First-principles data

Within r2SCAN+rVV10, Bi1 Cs2 Tl1 (space group P2₁/m) is found to have a me* of 0.76 mₑ.